AgO2Y (P63/mmc); DFT-r2SCAN; Frohlich coupling (electron) 1.4
LiGe2N3 (Cmc21); DFT-r2SCAN; Frohlich coupling (hole) 1.9; Frohlich coupling (electron) 0.67
double perovskite Ba2O6SbY; DFT-r2SCAN; Frohlich coupling (hole) 4.6; Frohlich coupling (electron) 2.2